1. PbFe$_2$SrO$_6$ in No. 123: DFT-LDA volume of the conventional unit cell (10 atoms) 106.9 Å³
2. CsZr2Cl9 in R3m: r2SCAN+rVV10 volume of the conventional unit cell (hexagonal axes, Z = 3) 1234 Å³
3. GaPt$_3$ in No. 176: r²SCAN volume of the conventional unit cell 120.4 Å³, number of atoms in the cell 8
4. NaBiW2O8 in C2/m: HSE volume of the conventional unit cell (Z = 4) 652.2 Å³
5. NiRu$_3$ in No. 25: GGA-PBEsol volume of the conventional unit cell (4 atoms) 50.75 Å³
6. In$_4$N$_2$PAs in No. 82: CHGNet 0.3.0 (machine-learned potential) volume of the conventional unit cell 343.4 Å³, number of formula units Z 2
7. monoclinic Mg3SnSTeSe2 in No. 8: r²SCAN volume of the conventional unit cell 371.2 Å³, number of atoms in the cell 16
8. In$_2$Cu$_2$PtPdZr$_2$ in No. 115: MACE-MPA-0 (machine-learned potential) volume of the conventional unit cell 141.3 Å³, number of formula units Z 1
9. Al$_4$Ni$_5$Sc in No. 123: GGA-PBEsol volume of the conventional unit cell 123.9 Å³, number of formula units Z 1
10. SnGe$_7$ in No. 121: r²SCAN volume of the conventional unit cell (16 atoms) 388.1 Å³
11. ZrTiNb2 in P4mm: r²SCAN volume of the conventional unit cell (4 atoms) 76.96 Å³
12. Al$_2$ScY$_5$O$_2$ in No. 38: HSE volume of the conventional unit cell (20 atoms) 418.9 Å³, volume per atom 20.94 Å³
13. MnAg$_3$As$_2$O$_8$ in No. 15: PBE+U volume of the conventional unit cell 761.0 Å³, number of formula units Z 4, volume per atom 13.59 Å³
14. Cu$_3$Cl$_4$ in No. 121: r²SCAN volume of the conventional unit cell 294.8 Å³, number of atoms in the cell 14
15. barium hexafluoropalladate(IV) (BaPdF$_6$) in No. 148: r²SCAN volume of the conventional unit cell (hexagonal axes, Z = 3) 337.2 Å³, volume per atom 14.05 Å³
16. Mg4SSe3 in Pm-3m: GGA-PBEsol volume of the conventional unit cell (8 atoms) 156.3 Å³